- MgGeTeO6 [P-31c], neutral O vacancy, μ_O at the O-rich limit: DFT-r2SCAN defect formation enthalpy ΔH_f 3.2 eV
- antiperovskite Mg3NBi: DFT-r2SCAN harmonic mean of the directional hole effective masses 0.161 m_0, VRH shear modulus G 62.90 GPa, E_Hill 150.3 GPa, c11 147.2 GPa, c12 49.66 GPa
- Fe2CoGe [F-43m], dilute As solute: DFT-r2SCAN (remark: it replaces Ge; with a chemical potential of -0.03 eV for the replaced atom) solution energy E_sol (elemental solute reference) 0.20 eV
- Zr2MnIr3Si4 [P-4m2]: DFT-r2SCAN N(E_F) with SOC 0.37 per eV per atom, cohesion energy calculated with SO coupling 6.11 eV/atom
- La4GeTe3 [Cmmm]: r2SCAN+rVV10 DOS(E_F) 0.42 per eV per atom
- Ba2VS3F2 [Pnma], at 300 K: DFT-r2SCAN κ_L ∥ a (within one 100 nm grain) 2.1 W m⁻¹ K⁻¹, intragrain lattice thermal conductivity along b for a grain size of 100 nm 1.4 W m⁻¹ K⁻¹, lattice thermal conductivity κ_L of an individual 100 nm crystallite along the c axis 1.4 W m⁻¹ K⁻¹
- YCuSnSe2S [Cmcm]: DFT-HSE06 calculated minimum direct energy gap 2.20 eV, calculated band gap in the presence of spin-orbit coupling 1.97 eV, calculated smallest direct gap including spin–orbit coupling (SOC) 2.16 eV
- ScInS3 [Cmc21], Mg incorporated on the In sublattice: r2SCAN+rVV10 with HSE06 band edges number of unpaired electrons (q = +1) 0.00, number of unpaired electrons (q = 0) 1, number of unpaired electrons (q = -1) 0.00
- TiRu2P3 [P21/m]: r2SCAN+rVV10 ρ_calc 6.75 g/cm³, energy relative to the most stable decomposition products 123 meV per atom, cohesive energy of the solid 5.61 eV/atom, N(E_F) 0.62 per eV per atom
- quartz (SiO2) [P3221], Zr–Ga complex (Zr_Si–Ga_Si): DFT-HSE06 (remark: the host may rearrange around Ga_Si–Zr_Si(+1); shallow levels aren't counted) upper limit of the stable charge-state range 1 e
- ZnPdF5 [C2/c], (11-1) surface plane, top layer Zn, then 2 F, from the bulk band edges: DFT-HSE06 conduction band minimum below the vacuum level 6.5 eV
- CuAlHfS4 [Imma], conduction-band electrons: r2SCAN + SOC (remark: The undoped crystal's own electrons and holes change the coefficient by 10 μV/K or more up to 10¹⁸ per cm³ at 600 K and up to 10¹⁹ at 900 K, and the second set's often at heavier doping and lower temperature too. Those values hang on the gap, and on giving electrons and holes the same relaxation time. r2SCAN usually makes a gap too narrow. HSE06 gives these bands a gap of 1.08 eV) maximum S²σ/τ at room temperature for abs(S) ≥ 100 μV/K 2.2 ×10¹⁰ W/(m K² s), maximum S²σ/τ at 600 K for abs(S) ≥ 100 μV/K 7.0 ×10¹⁰ W/(m K² s), maximum S²σ/τ at 900 K for abs(S) ≥ 100 μV/K 19 ×10¹⁰ W/(m K² s)